First-principles data

DFT (PBEsol) gives C14 TiCr2 (P63/mmc) a cell volume V (Z = 4) of 155.9 Å³.
revPBE+D3 predicts that Co₂MnSn (Fm3̄m) has a cell volume V of 206.2 Å³, a number of atoms in the cell of 16 and a volume per atom of 12.89 Å³.
HSE06+D3 gives Al₂InN₃ (Cmc2₁) a cell volume V of 276.7 Å³ and a number of atoms in the cell of 24.
DFT (r2SCAN) predicts that MgBeHg4S6 (Cm) has a cell volume V (24 atoms) of 553.1 Å³ and a volume per atom of 23.05 Å³.